crystal & symmetry & case & method & result \\
\hline
IrLiO6Yb2 & P21/c, monoclinic & - & r2SCAN meta-GGA & energy above hull 23 meV/atom; cohesive energy 5.36 eV/atom; density 9.65 g/cm³; formation energy with spin-orbit coupling -2.410 eV/atom \\
Ir2La2Y3 & C2/m, monoclinic & - & r2SCAN meta-GGA & elastic constant (C44) 25.1 GPa; elastic constant (C55) 18.7 GPa; elastic constant (C66) 27.1 GPa; elastic constant (C15) 4.1 GPa; elastic constant (C25) -0.7 GPa; elastic constant (C35) -2.0 GPa \\
InSr2Zn3 & Cm, monoclinic & - & r2SCAN meta-GGA & interband ε2 (0.5 eV) 67; interband ε2 (0.75 eV) 48; interband ε2 (1 eV) 38; interband ε2 (1.25 eV) 24; interband ε2 (1.5 eV) 24; interband ε2 (2 eV) 19 \\
chalcopyrite cadmium germanium phosphide & I-42d, tetragonal & positive charge carriers (holes) & r2SCAN with spin–orbit coupling & highest power factor over relaxation time (300 K) 12 ×10¹⁰ W/(m K² s); highest power factor over relaxation time (600 K) 38 ×10¹⁰ W/(m K² s); highest power factor over relaxation time (900 K) 64 ×10¹⁰ W/(m K² s) \\